Simulation summary

Compound, Symmetry, System, Method, Result
MnFeAs4, P2/m, -, r²SCAN, formation energy -0.20 eV atom⁻¹
KSmSe2, R-3m, -, r2SCAN+rVV10 and r2SCAN, strongest infrared line wavenumber 131 cm-1; intensity of the strongest IR band 616 km/mol; summed IR intensity ΣI_IR 844 km/mol; highest polar longitudinal optical phonon frequency 208 cm-1
SbNO, "Cc, no. 9", "(001) biaxial strain, ε = +1%", MS2, average volume per atom 20.1 Å³/atom
HfTaCu2Si4, "P4mm, no. 99", -, r²SCAN, absorptive part ε2 of the interband dielectric function averaged from 800 to 2500 nm 27
Ni2Zn13, "P-1, no. 2", -, r²SCAN, zz component of the Ni electric-field-gradient tensor in its principal axis system -0.86 ×10²¹ V/m²; nickel electric field gradient (EFG) asymmetry parameter 0.78; Ni NQCC (absolute value) 3.38 MHz; highest Ni NQR frequency 1.85 MHz
FePtPd3Cu3, Pmm2, -, EAM (force field), average volume per atom 13.2 Å³/atom
Zr2InAl2, P4/mbm, -, r²SCAN, average volume per atom 19.9 Å³/atom
Ba2AgWO6, "C2/m, no. 12", -, r2SCAN and HSE06, optical permittivity ε_opt 5.95; ε_ion 24.6; optical index n 2.44; n_max − n_min 0.579; normal-incidence reflectance below the band gap 0.175; electronic contribution to the polarizability 21.7 Å³ per formula unit
CoNbTe2, P21/c, "double counting: fixed, kelvin: 600", "PBEsol+DMFT at 600 K with a fixed double counting, paramagnetic", "DMFT bandgap Eg in the PM phase 0.0 eV; DFT+DMFT mass enhancement factor 1.50; Sommerfeld constant per formula unit calculated within DMFT 13.1 mJ/(mol K²); max. long-lived local moment mz (DMFT, PM phase) 0.40 μ_B; largest DMFT instantaneous on-site magnetic moment (z component) 1.75 μ_B"
Os5Pt, "C2/m, no. 12", -, r²SCAN, mean E_vac for a set of vacancies 2.30 eV
KFeCl4, "P21/c, no. 14", -, LDA, direction-averaged hole mass mh (harmonic mean) 2.258 mₑ; largest atomic spin magnetic moment 3.851 μ_B
Y4AgSeS2, "P2/m, no. 10", -, r²SCAN, unscreened intraband plasma energy 3.22 eV; lowest unscreened intraband plasma energy over electric-field directions 2.94 eV; lowest bulk plasmon energy 12.77 eV; plasmonic figure of merit −ε′/ε″ at 633 nm 0.23; solar energy absorption of an opaque layer 47 %; visible light transmission (VLT) through a 10 nm film 43 %